We ran r²SCAN on BaGa₁₂Pd₆ [#166] and found that its quadrupole coupling size (Pd) is 15.4 MHz and its highest NQR line (Pd) is 4.60 MHz.